With DSH, we obtain for C7H3F2N in #11 (at 3 GPa) a calculated band gap of 5.78 eV. Calculations on aluminum diboride (AlB2) in #191 with HSEsol yield a calculated band gap of 0.00 eV. With r2SCAN+SOC, we obtain for L12 FeCu3 in Pm-3m (remark: not the ground state) a calculated band gap of 0.00 eV. Calculations on Ce2 Pu1 Rb3 S6 in #12 with HSE yield a calculated band gap of 2.60 eV. Calculations on Al4 Sr1 Y1 in #216 (+1% biaxial strain in the (110) plane, other dimensions held) with DFT-LDA yield a calculated band gap of 0.00 eV. Calculations on scandium trialuminide (ScAl3) in #166 (on the lattice of YAl3) with HISS+SOC yield a calculated band gap of 0.00 eV. Calculations on zinc oxysulfate (Zn3O(SO4)2) in #11 with HSE yield a calculated band gap of 5.62 eV. Calculations on Co1 Ir2 Rh1 in #139 with HSE yield a calculated band gap of 0.00 eV. Calculations on Hf2TiSeS5 in Cm with HSE06+D3(BJ) yield a calculated band gap of 1.14 eV. With r²SCAN, we obtain for Al8 Fe3 Ru1 in #136 a calculated band gap of 0.00 eV. Calculations on As1 In3 Sb2 in #164 (+1.6% uniaxial strain along [0001]) with HSE yield a calculated band gap of 0.00 eV. Calculations on Ce1 K3 Np2 O9 in #8 with r²SCAN yield a calculated band gap of 0.73 eV.